formula	functional	remark	result
MgGeAs2(110)/AgInS2(110), coincidence cell 3	r2SCAN+rVV10	-	separation work 0.89 J/m^2; minimum atom–atom separation across the interface 2.27 Å; potential energy step across the interfacial dipole layer -0.24 eV
Fm-3m Al(100) on I41/a SrMoO4(001)	r2SCAN+rVV10	this method failed a lab check: work of separation	separation work 0.908 J/m^2